hcp Cd by DFT-PBE -> volume of the conventional unit cell (2 atoms) 43.93 Å³, volume per atom 21.97 Å³
Rh2Cd5 (Pbam, no. 55) by DFT-r2SCAN -> conventional cell volume 264.3 Å³, number of formula units Z 2, volume per atom 18.88 Å³
C4H4N8 (P21/c) by rVV10 -> cell volume V 324.7 Å³, number of formula units Z 2, volume per atom 10.15 Å³
SnSe (Immm, no. 71) by DFT-r2SCAN -> cell volume 330.4 Å³, number of atoms in the cell 12